DFT results

orthorhombic KTlGeCl5Br (Imm2, no. 44) by rev-vdW-DF2 (remark: doubtful) -> harmonic mean of the directional hole effective masses 1.186 m0
tetragonal CdZrZn2 (P4/mmm, no. 123), lattice fixed to that of MgZrZn2 by PET-MAD-S 1.6 (machine-learned potential) -> lowest q = 0 optical phonon frequency ν_opt (minus sign if imaginary) 93.62 cm⁻¹
triclinic As2OSeS (P1, no. 1), under biaxial strain of -2.4% in the (010) plane, other dimensions fixed by PET-MAD-S 1.6+D3(BJ) (machine-learned potential) (remark: without LO-TO splitting) -> highest Γ-point phonon frequency 702 cm⁻¹
tetragonal TiVW (P4/nmm, no. 129) by MACE-MPA-0 (machine-learned potential) -> elastic stiffness coefficient c44 27.44 GPa, VRH Poisson's ratio 0.377, longitudinal acoustic velocity (polycrystalline average) 4.739 km/s, speed of sound (shear waves, polycrystal) 2.108 km/s, Debye characteristic temperature from elastic data 283.4 K
NbV5Mo4 (P4/mmm) by r²SCAN -> interband ε2 at 3 eV 23, interband ε2 at 5 eV 15
tetragonal Mg4SSe2Te (I-42m, no. 121) by r²SCAN -> formation enthalpy -1.40 eV per atom
monoclinic Ba2YAlO5 (P21/c, no. 14) by r²SCAN -> shear elastic modulus 51.2 GPa, Young's modulus of elasticity 128 GPa, Poisson ratio (ν) 0.25, crystal density 5.40 g cm⁻³, inverse volume compressibility 78.2 GPa, A^U 0.73
RbYAs4O12 (C2/c) by the Bethe-Salpeter equation (on r2SCAN's bands) -> BSE-calculated electron–hole binding energy of the lowest-lying spin-singlet exciton 0.945 eV, energy offset ΔE of the lowest optically bright exciton from the lowest singlet state 119 meV, energy difference ΔE between the first non-dark singlet state and the lowest singlet state 119 meV, total oscillator strength f_tot of the first bright exciton 0.18 per nm³, oscillator strength of the first bright exciton along its strongest polarization direction 0.55 per nm³, energy of the lowest singlet exciton relative to the lowest triplet 332.0 meV
Zr6InGa (Pm-3) by r²SCAN -> calculated energy band gap 0.00 eV
orthorhombic PtTiO4 (Cmmm, no. 65), temperature: 300 by r2SCAN+U -> phonon thermal conductivity κph in the direction where it is highest, from the Boltzmann equation with r2SCAN+U at room temperature 48.46 W/(m·K), average lattice thermal conductivity of the isotopically pure crystal at room temperature (BTE, r2SCAN+U) 28.93 W/(m·K), four-phonon contribution to the total scattering rate of heat-carrying phonons at room temperature (BTE, r2SCAN+U) 6.3 %, r2SCAN+U BTE phonon MFP at 50% thermal conductivity accumulation at room temperature 55.4 nm, BTE-calculated LTC along the a axis at room temperature using r2SCAN+U 18.57 W/(m·K), lattice thermal conductivity along the b axis at room temperature (BTE, r2SCAN+U) 19.09 W/(m·K)
melt-quenched amorphous (Al0.67Y0.33)2O3 by r2SCAN+rVV10 (remark: a learned potential made the glass; this method failed its lab check; its conductivities tend to be low) -> harmonic Allen-Feldman heat conductivity at room temperature 1.05 W/(m·K), coefficient of thermal diffusivity at room temperature 0.443 mm²/s
hexagonal Ba3Sr2Al5Sn (P-6m2, no. 187), tin-119 Mössbauer spectra by r²SCAN -> Sn isomer shift relative to CaSnO3 or SnO2 1.96 mm/s, quadrupolar splitting for Sn -0.71 mm/s, principal component of the electric field gradient at the tin site 8.59 ×10²¹ V/m², electric field gradient asymmetry η at the tin nucleus 0.00